Calculated properties

With r2SCAN, we obtain for Zn3BeS4 (R3m) an isochoric heat capacity C_V at T = 50 K of 36.8 J/(mol K), an isochoric heat capacity C_V at T = 100 K of 87.2 J/(mol K), an isochoric heat capacity C_V at T = 200 K of 149.6 J/(mol K), an isochoric heat capacity C_V at T = 298 K of 172.8 J/(mol K), an isochoric heat capacity C_V at T = 600 K of 192.0 J/(mol K) and an isochoric heat capacity C_V at T = 1000 K of 196.8 J/(mol K).